revTPSS run on TbB4 (space group P4/mbm) finished: formation energy from the elements = -0.65 eV per atom